- NiPrGe2 (Cmcm, No. 63): r2SCAN electron-phonon interaction constant λel-ph 0.40, relative contribution of the three lowest phonon branches to λ 17 %, critical temperature for superconductivity with the 4f electrons treated as nonmagnetic 0.28 K, anisotropic superconducting Tc neglecting 4f magnetic moments 0.39 K, McMillan Tc neglecting 4f magnetic moments 0.32 K, superconducting Tc^AD with 4f magnetism ignored 0.33 K